[PET-OMAD-S (machine-learned potential)] PtPdMg2 (C2/m): unit cell volume (Z = 2) = 127.3 Å³
[PET-OMat-S (machine-learned potential)] RuPtNi4Si6 (I-42m): unit cell volume = 329.6 Å³, number of atoms in the cell = 24
[DFT-PBEsol] NbWAs2P2 (Cm): unit cell volume = 194.6 Å³, number of atoms in the cell = 12
[DFT-r2SCAN] CrCd3Te4 (P-43m): unit cell volume (Z = 1) = 274.8 Å³
[PET-MAD-S 1.6 (machine-learned potential)] Pb4GeSe5 (I4): unit cell volume (20 atoms) = 572.2 Å³, volume per atom = 28.61 Å³
[r2SCAN+D4] C4H8N10O8 (P-1): unit cell volume = 284.4 Å³, number of atoms in the cell = 30
[r2SCAN+rVV10] Cu3Si2Bi3 (P6_3/mmc): unit cell volume (16 atoms) = 324.0 Å³
[PET-MAD-S 1.6 (machine-learned potential)] Ga3B2NP4 (R3m): unit cell volume (hexagonal axes) = 443.9 Å³, number of atoms in the cell = 30
[DFT-PBEsol] Pb7S6Se (C2/m): unit cell volume (28 atoms) = 730.3 Å³, volume per atom = 26.08 Å³
[DFT (LDA)] PbTiS3 (R3m): unit cell volume (hexagonal axes, 15 atoms) = 304.9 Å³
[DFT-r2SCAN] NbNi6Al (P-6m2): unit cell volume = 92.00 Å³, number of formula units Z = 1
[PET-MAD-S 1.6 (machine-learned potential)] Mg2CdCuS4 (R3m): unit cell volume (hexagonal axes) = 421.8 Å³, number of atoms in the cell = 24
[DFT-r2SCAN] La2NiZnGe4 (Amm2): unit cell volume (Z = 2) = 324.2 Å³, volume per atom = 20.26 Å³
[N12] Ta2Co5NiAl4 (I4/mmm): unit cell volume (24 atoms) = 289.8 Å³, volume per atom = 12.07 Å³
[SevenNet-l3i5 (machine-learned potential)] Sn3AsO4F3 (R3): unit cell volume (hexagonal axes, Z = 3) = 666.1 Å³
[revTPSS] rock salt lanthanum monotelluride (Fm-3m): unit cell volume = 267.6 Å³, number of formula units Z = 4
[DFT-PBEsol] Ta44MnB90 (C2/m): unit cell volume (270 atoms) = 2433 Å³, volume per atom = 9.010 Å³
[r2SCAN+rVV10] Na2Sm2PaS6 (C2/m): unit cell volume = 558.6 Å³, number of formula units Z = 2, volume per atom = 25.39 Å³
[DFT-PBE] CoCu (P6_3/mmc): unit cell volume = 45.81 Å³, number of formula units Z = 2
[DFT-PBEsol] CsCrCl3 (C2/m) (remark: not the ground state): unit cell volume (20 atoms) = 539.8 Å³
[DFT-r2SCAN] Ti2MnFe3Ge2 (P-4m2): unit cell volume = 95.60 Å³, number of formula units Z = 1, volume per atom = 11.95 Å³
[PET-OMAD-S (machine-learned potential)] TaV3C4 (Pm-3m): unit cell volume (Z = 1) = 75.29 Å³
[MACE-MPA-0 (machine-learned potential)] cubic perovskite caesium lead triiodide: unit cell volume (Z = 1) = 263.4 Å³
[DFT-PBE] V4Fe2C (Fd-3m): unit cell volume = 1281 Å³, number of formula units Z = 16, volume per atom = 11.44 Å³
[r2SCAN+rVV10] Cs3Sn2I9 (R3m): unit cell volume (hexagonal axes, Z = 3) = 1832 Å³, volume per atom = 43.63 Å³
[DFT-r2SCAN] Zn6O5 (P-1): unit cell volume (Z = 2) = 271.7 Å³, volume per atom = 12.35 Å³
[DFT-r2SCAN] BaZnIn3 (I-4m2): unit cell volume = 279.9 Å³, number of formula units Z = 2, volume per atom = 27.99 Å³
[DFT (LDA)] NbBSe (R-3m): unit cell volume (hexagonal axes, 18 atoms) = 261.8 Å³
[DFT-PBEsol] ZrTi2VSi4 (Pmmm): unit cell volume = 116.7 Å³, number of formula units Z = 1
[DFT-PBEsol] erbium monosilicide (ErSi) (Cmcm): unit cell volume = 162.6 Å³, number of formula units Z = 4, volume per atom = 20.33 Å³
[DFT-r2SCAN] Gd3OsO7 (Amm2): unit cell volume = 584.8 Å³, number of formula units Z = 4, volume per atom = 13.29 Å³
[DFT-r2SCAN] Sr3Al3N5 (P-1): unit cell volume = 322.3 Å³, number of atoms in the cell = 22